First-principles data

Formula  Symmetry  Functional  log-log slope of magnetic moment versus volume  Bulk modulus of elasticity [GPa]
FeCo₄Pt  No. 191  r²SCAN  0.50  198